{"compound": "red bronze Mo3KO9", "space_group": "C2/m", "method": "PBE+D3", "unit cell volume [Å³]": 721.2, "number of formula units Z": 4}
{"compound": "CdAg2SiSeS3", "space_group": "Pmn21", "method": "r²SCAN+rVV10", "cell volume V [Å³]": 362.7, "number of formula units Z": 2}
{"compound": "Al8La5Sr3O24", "space_group": "Pm-3m", "method": "r2SCAN", "volume of the unit cell (Z = 1) [Å³]": 436.0}
{"compound": "FeMgK2F6", "space_group": "Immm", "method": "r²SCAN+U", "unit cell volume (Z = 2) [Å³]": 265.6}
{"compound": "MnGeTe4", "space_group": "C2/m", "method": "r²SCAN+rVV10", "unit-cell volume [Å³]": 319.1, "number of atoms in the cell": 12}
{"compound": "Sn4PbCdSe6", "space_group": "C2/m", "method": "TPSS", "unit-cell volume (Z = 2) [Å³]": 655.1}
{"compound": "MnMoO4", "space_group": "Cmmm", "method": "PBE", "unit cell volume (12 atoms) [Å³]": 128.9}
{"compound": "BiLaBa2O6", "space_group": "C2/m", "method": "r2SCAN", "unit cell volume [Å³]": 341.0, "number of formula units Z": 2}
{"compound": "orthorhombic VCrO4", "space_group": "Cmcm", "method": "r²SCAN+U", "conventional cell volume (Z = 4) [Å³]": 276.5, "volume per atom [Å³]": 11.52}
{"compound": "W2Al", "space_group": "P-3m1", "method": "r²SCAN+SOC", "conventional cell volume [Å³]": 46.44, "number of formula units Z": 1}
{"compound": "t-HfO2", "method": "SevenNet-0+D3(BJ) (machine-learned potential)", "unit-cell volume [Å³]": 66.12, "number of formula units Z": 2}
{"compound": "ZrTi3C4", "space_group": "Cmmm", "method": "r2SCAN", "conventional cell volume [Å³]": 175.0, "number of atoms in the cell": 16, "volume per atom [Å³]": 10.94}
{"compound": "Al4AsP3S8Se8", "space_group": "C2", "method": "r2SCAN", "unit cell volume (Z = 2) [Å³]": 1205, "volume per atom [Å³]": 25.11}
{"compound": "MoTiSi4", "space_group": "C2/m", "method": "PBEsol", "unit-cell volume [Å³]": 333.8, "number of formula units Z": 4}
{"compound": "NaCl-type SrTe", "method": "HSE06", "unit cell volume (Z = 4) [Å³]": 300.6, "volume per atom [Å³]": 37.58}
{"compound": "Sr3MgSi2O8", "space_group": "C2/c", "method": "r2SCAN", "unit cell volume (Z = 4) [Å³]": 715.7, "volume per atom [Å³]": 12.78}
{"compound": "InZn8", "space_group": "I4/mmm", "method": "LDA", "cell volume V [Å³]": 257.1, "number of formula units Z": 2}
{"compound": "In2Ga3As5", "space_group": "C2", "method": "r2SCAN", "unit cell volume [Å³]": 497.8, "number of formula units Z": 2}
{"compound": "Hf7AsO16", "space_group": "P1", "method": "r2SCAN", "unit cell volume [Å³]": 536.2, "number of atoms in the cell": 48}
{"compound": "AlGa3P4", "space_group": "P-43m", "method": "PBEsol", "volume of the unit cell [Å³]": 161.5, "number of formula units Z": 1, "volume per atom [Å³]": 20.19}
{"compound": "Co7Mn4Si6", "space_group": "Im-3m", "method": "r2SCAN", "volume of the conventional unit cell (Z = 2) [Å³]": 398.8}
{"compound": "Pb4S2SeTe", "space_group": "I-4m2", "method": "HISS", "volume of the conventional unit cell (16 atoms) [Å³]": 466.2}
{"compound": "OsNb2B2", "space_group": "P4/mnc", "method": "r2SCAN", "cell volume V (Z = 4) [Å³]": 239.0, "volume per atom [Å³]": 11.95}
{"compound": "luzonite-type Ga3InP4", "method": "PBEsol", "unit cell volume [Å³]": 170.7, "number of atoms in the cell": 8}
{"compound": "Mg2Ge3", "space_group": "C2/m", "method": "PBEsol", "unit cell volume [Å³]": 189.9, "number of atoms in the cell": 10, "volume per atom [Å³]": 18.99}
{"compound": "AuEuGe", "space_group": "P-6m2", "method": "HSE06", "unit cell volume (Z = 1) [Å³]": 69.94}
{"compound": "Bi2O2Se", "space_group": "I4/mmm", "method": "PBEsol", "unit-cell volume (Z = 2) [Å³]": 182.2, "volume per atom [Å³]": 18.22}
{"compound": "InCaO2I", "space_group": "C2/m", "method": "LDA", "unit-cell volume [Å³]": 394.3, "number of atoms in the cell": 20}
{"compound": "Zr2ScAg", "space_group": "Pmm2", "method": "PBEsol", "cell volume V [Å³]": 83.36, "number of atoms in the cell": 4}
{"compound": "HgCdSn2Te4", "space_group": "Cm", "method": "PBEsol", "unit-cell volume [Å³]": 493.5, "number of formula units Z": 2}
{"compound": "BaSr2NbSn2O9", "space_group": "P3m1", "method": "MACE-MPA-0 (machine-learned potential)", "cell volume (Z = 1) [Å³]": 213.3}
{"compound": "Cu4Cs4TeSe3", "space_group": "Cm", "method": "r2SCAN", "conventional cell volume (24 atoms) [Å³]": 917.8, "volume per atom [Å³]": 38.24}